DFT results

When B20 CoSi (P213, #198) is calculated with r²SCAN0, the unit-cell volume (Z = 4) is 86.56 Å³. When InAl5N6 (Cm) is calculated with DFT (PBE), the unit-cell volume (Z = 2) is 274.8 Å³.